Calculated properties

| compound | space group | functional | result |
|---|---|---|---|
| PtRhMo2 | P4/mmm, No. 123 | PET-OMAD-S (machine-learned potential) | cell volume 58.13 Å³; number of atoms in the cell 4 |
| Cd2SSe | R-3m, No. 166 | PBE | cell volume (hexagonal axes) 266.6 Å³; number of formula units Z 3; volume per atom 22.22 Å³ |
| PdCoFe2 | P4/mmm, No. 123 | PET-OMat-S (machine-learned potential) | cell volume 50.71 Å³; number of atoms in the cell 4 |
| GaInCu2 | P4/mmm, No. 123 | r2SCAN | cell volume 61.30 Å³; number of formula units Z 1 |
| InTiF6 | Imma | r2SCAN | cell volume 633.3 Å³; number of formula units Z 4 |
| Ni2Fe | Pnma, No. 62 | MACE-MPA-0 (machine-learned potential) | cell volume 135.3 Å³; number of formula units Z 4 |
| ZnCaSr4 | P4/mmm, No. 123 | PET-OMAD-S (machine-learned potential) | cell volume (Z = 1) 249.3 Å³ |
| cubic magnesium silicide | - | r2SCAN+rVV10 | cell volume 253.4 Å³; number of atoms in the cell 12 |